DFT results

cubic In2Ge2S7 (Fd-3m, No. 227) by PET-OMAD-S (machine-learned potential) → cell volume 1772 Å³, number of atoms in the cell 88, volume per atom 20.14 Å³
tetragonal MgCdPb (P4mm, No. 99) by r2SCAN → cell volume (6 atoms) 147.2 Å³
triclinic Bi2TaO5 (P-1, No. 2) by r2SCAN+rVV10 → cell volume 969.6 Å³, number of formula units Z 8, volume per atom 15.15 Å³
T′-Nd2CuO4 (I4/mmm) by B3LYP → volume of the unit cell 197.4 Å³, number of atoms in the cell 14
hexagonal ThZn2 (P6/mmm, No. 191) by r2SCAN → unit-cell volume (Z = 1) 64.29 Å³, volume per atom 21.43 Å³
tetragonal Rb2PoBr6 (I4/m, No. 87) by LDA → unit cell volume 591.7 Å³, number of atoms in the cell 18, volume per atom 32.87 Å³
rhombohedral Sr2Cu3Sn (R-3m, No. 166) by PBEsol → unit-cell volume (hexagonal axes, Z = 3) 373.8 Å³
hexagonal In2AlAs3 (P63mc, No. 186) by PBEsol → volume of the conventional unit cell 315.5 Å³, number of atoms in the cell 12
tetragonal Sr2TiNbO6 (P4/mmm, No. 123) by SevenNet-l3i5 (machine-learned potential) → cell volume 130.2 Å³, number of atoms in the cell 10
cubic LaPtSn (F-43m, No. 216) by MACE-MPA-0 (machine-learned potential) → unit cell volume 335.8 Å³, number of formula units Z 4
orthorhombic BaO2 (Immm, No. 71) by optB88-vdW → volume of the unit cell (6 atoms) 113.7 Å³
Pb2TiHfO6 (P4mm) by MACE-MPA-0 (machine-learned potential) → volume of the unit cell 138.2 Å³, number of atoms in the cell 10